Q: What does PET-OMAD-S+D3(BJ) (machine-learned potential) give for ScAlB<sub>10</sub>N<sub>12</sub> [Imm2, no. 44]?
A: The volume of the unit cell is 440.5 Å³ and the number of formula units Z is 2.

Q: What does PBEsol give for Ti4Co5Cu [P4/mmm]?
A: The conventional cell volume (Z = 1) is 121.9 Å³ and the volume per atom is 12.19 Å³.

Q: What does r2SCAN give for Cu<sub>2</sub>Ga<sub>3</sub>AsSe<sub>2</sub>S<sub>2</sub> [I-4m2, no. 119]?
A: The unit cell volume (20 atoms) is 413.0 Å³.

Q: What does TM give for NbPd<sub>2</sub> [Immm, no. 71]?
A: The conventional cell volume (6 atoms) is 92.50 Å³ and the volume per atom is 15.42 Å³.

Q: What does optB88-vdW give for Cu<sub>2</sub>SiSe<sub>2</sub>Te [Imm2, no. 44]?
A: The volume of the conventional unit cell (12 atoms) is 282.8 Å³ and the volume per atom is 23.57 Å³.

Task: estimate the r2SCAN result for BaCa<sub>2</sub>Cd<sub>4</sub>Zn<sub>2</sub> [Imma, no. 74].
Answer: conventional cell volume (36 atoms) 943.9 Å³

Q: What does r2SCAN give for BeZnPb<sub>2</sub>As<sub>4</sub> [Fmm2, no. 42]?
A: The unit cell volume is 802.2 Å³, the number of formula units Z is 4 and the volume per atom is 25.07 Å³.

Q: What does PBE give for Sn<sub>3</sub>CSi<sub>20</sub> [P3m1, no. 156]?
A: The unit cell volume is 502.2 Å³ and the number of atoms in the cell is 24.

Task: estimate the MACE-MPA-0 (machine-learned potential) result for MgCd2GeO4 [P3m1].
Answer: cell volume V (Z = 1) 120.2 Å³

Q: What does PBEsol give for D019 Ti<sub>3</sub>In?
A: The volume of the unit cell is 139.1 Å³ and the number of formula units Z is 2.

Task: estimate the PET-OMAD-S (machine-learned potential) result for SnGe [Pmma, no. 51].
Answer: unit cell volume (4 atoms) 114.2 Å³ and volume per atom 28.56 Å³

Task: estimate the LDA result for Cs<sub>3</sub>ClBr<sub>2</sub> [P-3m1, no. 164].
Answer: conventional cell volume 247.1 Å³, number of atoms in the cell 6 and volume per atom 41.19 Å³

Q: What does MACE-MPA-0 (machine-learned potential) give for Pb<sub>2</sub>CuAuO<sub>4</sub> [P4/mmm, no. 123]?
A: The volume of the conventional unit cell is 127.8 Å³ and the number of atoms in the cell is 8.

Task: estimate the MACE-MPA-0+D3(BJ) (machine-learned potential) result for MoAsF [R3m, no. 160].
Answer: unit cell volume (hexagonal axes) 176.8 Å³ and number of atoms in the cell 9

Q: What does MACE-MPA-0 (machine-learned potential) give for high-temperature clinoenstatite (MgSiO3) [C2/c]?
A: The cell volume is 447.3 Å³ and the number of formula units Z is 8.

Task: estimate the r2SCAN result for BaB<sub>2</sub>S<sub>3</sub>O<sub>13</sub> [Pnma, no. 62].
Answer: unit cell volume 959.9 Å³ and number of formula units Z 4

Task: estimate the r2SCAN result for Ti<sub>5</sub>NiSb<sub>2</sub> [I4/mcm, no. 140].
Answer: cell volume V (Z = 4) 552.3 Å³ and volume per atom 17.26 Å³

Q: What does r2SCAN give for Te8S [C2]?
A: The unit cell volume is 643.3 Å³ and the number of atoms in the cell is 18.

Q: What does LAK give for Ba2Sr2IrS6 [R32]?
A: The volume of the unit cell (hexagonal axes, 66 atoms) is 1744 Å³.

Task: estimate the BEEF-vdW result for InAl4P4As [R3m].
Answer: volume of the conventional unit cell (hexagonal axes) 674.3 Å³, number of atoms in the cell 30 and volume per atom 22.48 Å³

Q: What does PBEsol give for Co<sub>2</sub>PtNi [Cmmm, no. 65]?
A: The unit cell volume (Z = 2) is 94.16 Å³.

Task: estimate the SevenNet-l3i5 (machine-learned potential) result for LiSr4B3N6 [Im-3m].
Answer: cell volume V 420.5 Å³ and number of formula units Z 2

Task: estimate the MACE-MPA-0 (machine-learned potential) result for Hf2VNb3N6 [P3m1].
Answer: unit cell volume (12 atoms) 130.7 Å³ and volume per atom 10.89 Å³

Q: What does r2SCAN give for MoSn<sub>15</sub>Ge<sub>32</sub>Si<sub>16</sub> [P-4, no. 81]?
A: The cell volume V (64 atoms) is 1571 Å³.